Formula  Symmetry  Method  Unscreened Drude plasma frequency ħω_p [eV]  Minimum unscreened plasma energy over polarizations [eV]  Energy of the lowest plasmon mode [eV]  Localised surface plasmon Q factor (−ε1/ε2) for 633 nm light  Solar energy absorption of an opaque layer [%]  Daylight transmittance of a 10 nm film [%]
orthorhombic Zn4RhBa  Pmma  r²SCAN  3.85  2.96  10.62  0.58  38  36